Calculated properties

compound, symmetry, method, remark, result
La2Si, Pnma, DFT (r2SCAN), -, unit cell volume 363.4 Å³; number of atoms in the cell 12; volume per atom 30.28 Å³
ordered Ge0.5Si0.5C, Amm2, GFN1-xTB (tight binding), doubtful: it relaxed to a cell whose proportions differ from the given one's by over 8%, unit cell volume 563.7 Å³; number of atoms in the cell 32
Ge7Si, Pmn21, DFT-PBEsol, -, unit cell volume 358.1 Å³; number of formula units Z 2
Rb2MgCdF6, Fm-3m, DFT (r2SCAN), -, unit cell volume 603.0 Å³; number of formula units Z 4
W2NiP3, C2/m, DFT (r2SCAN), -, unit cell volume 336.0 Å³; number of formula units Z 4; volume per atom 14.00 Å³
Sr4Ni3O9, P321, r2SCAN+U, -, unit cell volume 601.4 Å³; number of atoms in the cell 48
La2PdGa3Al4, P-4m2, DFT (r2SCAN), -, unit cell volume (Z = 1) 201.1 Å³
Sc2HfS4, Cmmm, vdW-DF2, -, unit cell volume (Z = 2) 298.5 Å³; volume per atom 21.32 Å³